Calculated properties

Formula  Space group  Method  Result
Al2Ta3Ti3  R32  DFT-PBEsol  conventional cell volume (hexagonal axes) 397.7 Å³; number of atoms in the cell 24; volume per atom 16.57 Å³
Co2Cu3  R-3m  DFT-PBE  cell volume V (hexagonal axes) 173.1 Å³; number of atoms in the cell 15
BaCa2S3  Immm  PET-OMat-S (machine-learned potential)  unit cell volume 323.1 Å³; number of formula units Z 2; volume per atom 26.92 Å³
YSc2N3  Cmcm  DFT-r2SCAN  cell volume 351.3 Å³; number of formula units Z 4
TaWSn  P4/nmm  DFT-r2SCAN  cell volume (6 atoms) 112.1 Å³
CLi2Ni2S  P4mm  MACE-MPA-0 (machine-learned potential)  unit cell volume (6 atoms) 77.99 Å³
TiNbFe4  P63mc  DFT (LDA)  conventional cell volume (12 atoms) 140.9 Å³
B3O6Sb  C2  DFT-PBE  unit cell volume 1647 Å³; number of formula units Z 4
CdS2Se3Zn4  Imm2  DFT-r2SCAN  volume of the conventional unit cell 450.7 Å³; number of formula units Z 2; volume per atom 22.53 Å³
ordered Cs0.5Li0.5DyS2  Cmcm  r2SCAN+rVV10  volume of the unit cell (32 atoms) 778.9 Å³
hexagonal close-packed La  -  DFT-r2SCAN  unit cell volume 78.16 Å³; number of atoms in the cell 2
monoclinic BaBiO3  C2/m  DFT-r2SCAN  cell volume 331.4 Å³; number of formula units Z 4
galena (PbS)  Fm-3m  PET-MAD-S 1.6 (machine-learned potential)  volume of the conventional unit cell (8 atoms) 214.3 Å³
Bi2Ge2Te5  Cm  vdW-DF  cell volume (18 atoms) 660.2 Å³
FeGaInMn  Pmmm  DFT-HSE06  conventional cell volume (Z = 1) 66.81 Å³
Ag3In2La  Cmmm  PET-MAD-S 1.6 (machine-learned potential)  volume of the unit cell 267.0 Å³; number of atoms in the cell 12